DFT results

GaAuSr4 (P4/mmm) | r2SCAN+rVV10 | cell volume per atom 36.1 Å3/atom